| Crystal | Space group | Method | Result |
|---|---|---|---|
| Zn2Pr4P2O5 | Cmce | DFT-r2SCAN | volume of the unit cell 896.5 Å³; number of atoms in the cell 52; volume per atom 17.24 Å³ |
| Mo4Ti4C5 | Cm | PET-OMAD-S (machine-learned potential) | conventional cell volume (Z = 2) 306.5 Å³; volume per atom 11.79 Å³ |
| Ru2Mg3 | P4132 | DFT-PBE | cell volume V 335.8 Å³; number of formula units Z 4 |
| CoCuGa2 | P4/mmm | DFT-r2SCAN | unit cell volume (4 atoms) 49.68 Å³ |
| ordered Ru8Si0.5Ge0.5 | C2/m | MACE-MPA-0 (machine-learned potential) | cell volume 503.0 Å³; number of atoms in the cell 36 |
| Au5Pd5Y2 | C2/m | DFT-r2SCAN | volume of the unit cell 422.6 Å³; number of atoms in the cell 24 |
| Sc2CaS4 | Pnma | DFT-r2SCAN | unit cell volume (Z = 4) 581.6 Å³ |
| Tl3AsSe3 | R3m | PBE0 | conventional cell volume (hexagonal axes, 21 atoms) 645.8 Å³ |
| KBa4Be4Nb2O18B4ICl2 | P42nm | DFT-r2SCAN | cell volume V (72 atoms) 1075 Å³ |
| NiK2As2 | Cmcm | DFT-PBE | unit-cell volume (20 atoms) 526.0 Å³ |
| AgZr5Sb3 | P63/mcm | DFT-r2SCAN | unit-cell volume (18 atoms) 386.1 Å³; volume per atom 21.45 Å³ |
| AgScSe2 | P42/m | DFT-PBEsol | volume of the unit cell 232.5 Å³; number of formula units Z 2 |
| Al2GaAs2P | Cm | DFT-PBE | unit-cell volume (12 atoms) 271.5 Å³; volume per atom 22.63 Å³ |
| Sr2TiSnO6 | P4/mmm | rigid-ion Morse (force field) | unit cell volume (10 atoms) 127.5 Å³ |
| Cu3NiCo2 | P3m1 | DFT-PBEsol | unit cell volume (Z = 1) 65.21 Å³ |
| Cu2Rh3Sb | P-3m1 | DFT-r2SCAN | unit cell volume (6 atoms) 84.00 Å³; volume per atom 14.00 Å³ |